Computed values

formula, space group, method, calculated smallest valence-to-conduction band separation at the same k-point [eV], VBM quasiparticle weight Z, CBM quasiparticle weight Z, calculated Eg^SOC [eV], calculated smallest same-k valence-to-conduction gap with SOC [eV]
lanthanum indate, P6₃/mmc, GW (G₀W₀@r²SCAN), 4.23, 0.76, 0.83, 3.95, 4.23